{"compound": "WNi", "space_group": "P21/m", "method": "r²SCAN", "CIELAB lightness": 80, "color coordinate a*": -1, "b* value": 1, "C* value in CIELAB color space": 2}
{"compound": "Sr6PtAu5", "space_group": "Cmmm", "method": "r²SCAN", "CIELAB lightness": 66, "color coordinate a*": -6, "b* value": -1, "C* value in CIELAB color space": 6}